First-principles data

AlB2-type MnB2 in P6/mmm was studied in r²SCAN+SOC (remark: not the ground state), where its magnetic moment equals 2.93 μB/formula unit. Within r²SCAN+rVV10, BaO6SnSrZr in F-43m is found to have a magnetic moment of 0.00 μB/formula unit. Within r²SCAN+rVV10, alpha-Cs3Sb2Cl9 in P-3m1 is found to have a magnetic moment of 0.00 μB/formula unit. Si4Ti3 in Cmcm was studied in r2SCAN, where its magnetic moment equals 0.00 μB/formula unit. Na2WO4 (sodium wolframate) in Fd-3m was studied in r²SCANh, where its magnetic moment equals 0.00 μB/formula unit. Within LDA, IrO6RhSr in P-31m is found to have a magnetic moment of 0.00 μB/formula unit. Within vdW-DF2, cubic chromium(III) nitride (remark: in its own antiferromagnetic order) is found to have a magnetic moment of 0.00 μB/formula unit. Within r2SCAN, O12Tl6W in R-3 is found to have a magnetic moment of 0.00 μB/formula unit. Within r²SCAN+rVV10, LiBiSe2 in Fd-3m is found to have a magnetic moment of 0.00 μB/formula unit. FeCoPd6 in P4/mmm was studied in PBEsol, where its magnetic moment equals 7.21 μB/formula unit. RbFeCl3 in P63/mmc was studied in r2SCAN (remark: another spin order may be lower), where its magnetic moment equals 4.0 μB/formula unit. Y2PdTe2 in P-4m2 was studied in r²SCAN+rVV10, where its magnetic moment equals 0.00 μB/formula unit.